Simulation summary

r2SCAN+rVV10 gives Y₆Te₅S (No. 12) an energy above hull of 21 meV/atom, a cohesive energy of 5.16 eV/atom, a states at Fermi level of 0.17 per eV per atom, an unenhanced Sommerfeld coefficient of 4.9 mJ/(mol K²), a density of 6.00 g/cm³ and a formation energy with spin-orbit coupling of -1.684 eV/atom.
r2SCAN meta-GGA gives LaCeY₂N₄ (No. 10) an energy above hull of 38 meV/atom, a cohesive energy of 6.16 eV/atom, a states at Fermi level of 0.40 per eV per atom, an unenhanced Sommerfeld coefficient of 7.52 mJ/(mol K²) and a density of 6.63 g/cm³.
r2SCAN meta-GGA gives TaRhPd₆ (No. 139) an energy above hull of 30 meV/atom, a cohesive energy of 5.08 eV/atom, a states at Fermi level of 0.72 per eV per atom, an unenhanced Sommerfeld coefficient of 13.68 mJ/(mol K²), a density of 12.81 g/cm³ and a formation energy with spin-orbit coupling of -0.327 eV/atom.
r2SCAN+U+rVV10 gives Cs₂CrCl₄ (No. 139) an energy above hull of 15 meV/atom, a states at Fermi level of 0.10 per eV per atom, an unenhanced Sommerfeld coefficient of 1.61 mJ/(mol K²) and a density of 3.54 g/cm³.
r2SCAN meta-GGA predicts that MnPt₈ (No. 71) has an energy above hull of 24 meV/atom, a cohesive energy of 5.63 eV/atom, a states at Fermi level of 1.10 per eV per atom, an unenhanced Sommerfeld coefficient of 23.40 mJ/(mol K²), a density of 19.66 g/cm³ and a formation energy with spin-orbit coupling of -0.207 eV/atom.
r2SCAN meta-GGA gives YNi₄ZnGa₂ (No. 166) an energy above hull of 92 meV/atom, a cohesive energy of 4.13 eV/atom, a states at Fermi level of 0.55 per eV per atom, an unenhanced Sommerfeld coefficient of 10.40 mJ/(mol K²) and a density of 7.74 g/cm³.
r2SCAN meta-GGA gives VRh₅Ir₆ (No. 71) an energy above hull of 32 meV/atom, a cohesive energy of 6.39 eV/atom, a states at Fermi level of 0.96 per eV per atom, an unenhanced Sommerfeld coefficient of 27.2 mJ/(mol K²), a density of 17.15 g/cm³ and a formation energy with spin-orbit coupling of -0.178 eV/atom.
r2SCAN meta-GGA gives Y₂ZrRu (No. 44) an energy above hull of 116 meV/atom, a cohesive energy of 5.30 eV/atom, a states at Fermi level of 0.83 per eV per atom, an unenhanced Sommerfeld coefficient of 7.80 mJ/(mol K²) and a density of 6.36 g/cm³.
r2SCAN+rVV10 predicts that RhTh₂I₂ (No. 12) has an energy above hull of 0.0 meV/atom, a cohesive energy of 5.47 eV/atom, a states at Fermi level of 0.56 per eV per atom, an unenhanced Sommerfeld coefficient of 6.55 mJ/(mol K²), a density of 8.15 g/cm³ and a formation energy with spin-orbit coupling of -1.176 eV/atom.
r2SCAN meta-GGA gives Hf₂Ni₂Rh₄B (No. 139) an energy above hull of 0.0 meV/atom, a cohesive energy of 6.37 eV/atom, a states at Fermi level of 0.54 per eV per atom, an unenhanced Sommerfeld coefficient of 11.34 mJ/(mol K²), a density of 12.3 g/cm³ and a formation energy with spin-orbit coupling of -0.818 eV/atom.
r2SCAN meta-GGA gives Au2MnGe (Pmma) an energy above hull of 113 meV/atom, a cohesive energy of 3.60 eV/atom, a states at Fermi level of 0.35 per eV per atom, an unenhanced Sommerfeld coefficient of 3.28 mJ/(mol K²), a density of 12.21 g/cm³ and a formation energy with spin-orbit coupling of -0.124 eV/atom.
r2SCAN meta-GGA predicts that Zr₂AgZn₁₆ (No. 160) has an energy above hull of 4 meV/atom, a cohesive energy of 2.18 eV/atom, a states at Fermi level of 0.22 per eV per atom, an unenhanced Sommerfeld coefficient of 9.7 mJ/(mol K²) and a density of 7.87 g/cm³.
r2SCAN meta-GGA predicts that Rb₂PuO₅ (No. 123) has an energy above hull of 84 meV/atom, a cohesive energy of 4.44 eV/atom, a states at Fermi level of 0.41 per eV per atom, an unenhanced Sommerfeld coefficient of 7.68 mJ/(mol K²), a density of 4.89 g/cm³ and a formation energy with spin-orbit coupling of -2.177 eV/atom.
r2SCAN meta-GGA predicts that Y6IrGe2 (P-62m) has an energy above hull of 62 meV/atom, a cohesive energy of 5.15 eV/atom, a states at Fermi level of 0.58 per eV per atom, an unenhanced Sommerfeld coefficient of 12.33 mJ/(mol K²), a density of 6.32 g/cm³ and a formation energy with spin-orbit coupling of -0.754 eV/atom.
r2SCAN meta-GGA gives La₄PN₂ (No. 63) an energy above hull of 58 meV/atom, a cohesive energy of 5.46 eV/atom, a states at Fermi level of 0.48 per eV per atom, an unenhanced Sommerfeld coefficient of 7.98 mJ/(mol K²) and a density of 6.50 g/cm³.
r2SCAN meta-GGA predicts that Ba₆Ag₂AuO (No. 14) has an energy above hull of 61 meV/atom, a cohesive energy of 3.19 eV/atom, a states at Fermi level of 0.62 per eV per atom, an unenhanced Sommerfeld coefficient of 14.6 mJ/(mol K²), a density of 5.53 g/cm³ and a formation energy with spin-orbit coupling of -0.770 eV/atom.